Simulation summary

r2SCAN+rVV10 predicts that a random alloy of Ge₀.₈₇₅Rh₀.₁₂₅Se in Pnma, #62 (remark: The cell didn't keep the structure that is given, since its layers have bonded to each other (one Rh-Se contact between them has closed from 3.13 to 2.43 Å), so its values are those of a distorted form) has a net spin moment of 0.00 μB/atom.